r2SCAN meta-GGA predicts that TaPd4In (C2/m, No. 12) has an EFG Vzz (Ta) of -4.99 ×10²¹ V/m², a Ta-site field-gradient asymmetry parameter of 0.77, a Ta quadrupolar coupling magnitude of 382 MHz, a highest pure quadrupole resonance frequency of tantalum of 76.7 MHz, an EFG Vzz (In) of 5.86 ×10²¹ V/m² and an In-site field-gradient asymmetry parameter of 0.27.
r²SCAN+rVV10 predicts that Fm-3m ThSe(100) on I41/amd HfSiO4(110) (remark: this method failed a lab check: work of separation) has an interface separation energy of 1.14 J/m^2.
r2SCAN meta-GGA gives Sc4Sb3S (Cmmm, No. 65) a Sc–S nearest-neighbor distance of 2.76 Å and a Sc–Sb nearest-neighbor distance of 2.86 Å.
r²SCAN+U predicts that MnPtTeO6 (P-31c) has an rms atomic displacement of manganese per Cartesian direction at 298 K of 0.079 Å, an rms atomic displacement of platinum per Cartesian direction at 298 K of 0.055 Å, an rms atomic displacement of tellurium per Cartesian direction at 298 K of 0.057 Å and an rms atomic displacement of oxygen per Cartesian direction at 298 K of 0.076 Å.
r²SCAN+rVV10 predicts that C9H10N4O (P-1) has a 2p orbital population per N atom (occupied states) of 3.8 and a barycentre of the filled part of the N 2p band referenced to the valence band edge Ev of -4.92 eV.
r²SCAN with spin–orbit coupling predicts that Sr3In2(PO4)4 (P2_1/c, No. 14) has a valence-band spin splitting of 0.00 meV, a valence-band spin-splitting constant of 0.00 eV Å, a conduction-band spin splitting of 0.00 meV and a CB spin-splitting coefficient α of 0.00 eV Å.
r²SCAN with HSE06 band edges predicts that a lanthanum-on-yttrium antisite (La_Y) in La3YO6 (R-3, No. 148) (Wyckoff position 3b at (0, 0, 0.5), most favourable chemical potential limit for the defect) has a defect formation enthalpy with the Fermi energy at midgap of 0.10 eV.
r2SCAN meta-GGA gives BaMg2Pt3 (P6/mmm, No. 191) an unscreened Drude plasma energy of 5.11 eV, a lowest bare plasma energy over all polarisations of 4.03 eV, a lowest-energy plasmon of 2.31 eV, a width of the transparency window above the plasmon of 0.00 eV, a −Re(ε)/Im(ε) at a wavelength of 633 nm of 0.60 and a solar absorptivity of the opaque material of 36 %.
r2SCAN meta-GGA gives KNaTeO3·3H2O (P31c) a percentage lattice strain Δa/a at 1% volume dilatation of 0.31 and an axial strain εc (%) at a volume strain of 1% of 0.37.
HSE06 hybrid DFT gives NdCu3Fe4O12 (Im-3, No. 204) (remark: 4f moments left out) a size of the largest magnetic moment inside any iron atomic sphere of 3.98 μB.
HISS predicts that Zr substituting for Ta (site 2 of 2) in K2BaTa3O9 (P-3m1) (1 in 6) has a DOS within ~0.4 eV of EF of 0.112 states/eV per atom.
SCAN+rVV10 gives Pb2TeBr2 (R-3m, No. 166) (keeping the Pb2SeBr2 lattice) a theoretical lowest direct band-gap energy E_dir of 1.849 eV.
r²SCAN+rVV10 with HSE06 band edges gives an oxygen-site vacancy (V_O) in C10H6N2O4 (P-1, No. 2) (on the 2i (0.29, 0.43, 0.92) site) (remark: Its formation energy is below zero at every Fermi level, so either the crystal takes up this defect in bulk, or a competing phase that would limit it isn't listed) a number of unpaired spins in charge state +1 of 1 and a number of unpaired spins in charge state 0 of 0.00.
r2SCAN meta-GGA gives B2 ZrOs a shear modulus G of 110 GPa, a Young's modulus of 283 GPa, a Poisson's ratio (μ) of 0.28, a calculated density of 13.3 g/cm3, a hydrostatic bulk modulus of 220 GPa and a universal elastic anisotropy index of 0.13.
HSE06 hybrid DFT gives a molybdenum-on-indium antisite (Mo_In) in Bi3InMo2O12 (C2/c, No. 15) a charge-state transition level (3+/2+) referenced to the VBM of 2.20 eV, a charge-state transition level (3+/2+) under the CBM of 1.75 eV, a charge-state transition level (2+/+) referenced to the VBM of 2.42 eV, a charge-state transition level (2+/+) under the CBM of 1.53 eV, a charge-state transition level (+/0) referenced to the VBM of 3.02 eV and a charge-state transition level (+/0) under the CBM of 0.93 eV.
r2SCAN meta-GGA predicts that SrCaPb (Pnma, No. 62) has an EFG Vzz (Sr) of 2.41 ×10²¹ V/m², a Sr-site field-gradient asymmetry parameter of 0.50, a Sr quadrupolar coupling magnitude of 17.7 MHz, a highest pure quadrupole resonance frequency of strontium of 2.90 MHz, an EFG Vzz (Ca) of 0.73 ×10²¹ V/m² and a Ca-site field-gradient asymmetry parameter of 0.38.